First-principles data

Crystal & Space group & Functional & Result \\
\hline
Ni2Ge3O8 & C2/m & r2SCAN+U & mean on site force constant (Ni) 196 N/m; mean on site force constant (Ge) 446 N/m; mean on site force constant (O) 266 N/m \\
SrAg$_{2}$F$_{8}$ & I422, #97 & DFT-r2SCAN & mean on site force constant (Ag) 493 N/m; mean on site force constant (Sr) 115 N/m; mean on site force constant (F) 127 N/m \\
BiCoO(AsO4) & P-1 & r2SCAN+U & mean on site force constant (Bi) 225 N/m; mean on site force constant (Co) 157 N/m; mean on site force constant (As) 755 N/m; mean on site force constant (O) 233 N/m \\
BaLaON & Pca2$_{1}$, #29 & DFT-r2SCAN & mean on site force constant (Ba) 98 N/m; mean on site force constant (La) 180 N/m; mean on site force constant (O) 73 N/m; mean on site force constant (N) 108 N/m \\
Ba$_{2}$MoO$_{5}$ & Pna2$_{1}$, #33 & DFT-r2SCAN & mean on site force constant (Ba) 99 N/m; mean on site force constant (Mo) 659 N/m; mean on site force constant (O) 188 N/m \\
GeSiTe$_{3}$ & P$\bar{3}$1m, #162 & r2SCAN+rVV10 & mean on site force constant (Ge) 58 N/m; mean on site force constant (Si) 195 N/m; mean on site force constant (Te) 90 N/m \\
Ba$_{2}$ZnSnS$_{5}$ & Cmc2$_{1}$, #36 & r2SCAN+rVV10 & mean on site force constant (Ba) 81 N/m; mean on site force constant (Zn) 107 N/m; mean on site force constant (Sn) 150 N/m; mean on site force constant (S) 101 N/m \\
Ca$_{2}$Cu$_{2}$Ga & Immm, #71 & DFT-r2SCAN & mean on site force constant (Ca) 63 N/m; mean on site force constant (Cu) 59 N/m; mean on site force constant (Ga) 78 N/m \\
magnesium manganese orthosilicate & Pnma, #62 & r2SCAN+U & mean on site force constant (Mg) 173 N/m; mean on site force constant (Mn) 138 N/m; mean on site force constant (Si) 736 N/m; mean on site force constant (O) 281 N/m \\